DFT results

According to r2SCAN+U, AcFePuO6 (P312) has an effective mass of electrons in the (001) plane of 8.6 m_0.

According to r2SCAN+rVV10, chalcopyrite AgFeSe2 has an atomic volume of 23.6 Å³/atom.